Calculated properties

r2SCAN+D3(BJ) gives Sc2CF2 in R-3m ([11-20], [0001] shear strain component = +1.5%) a mean distance to the nearest neighbour of 2.209 Å, a shortest distance from C to its first shell of neighbours of 2.270 Å and a longest distance from C to its first shell of neighbours of 2.271 Å.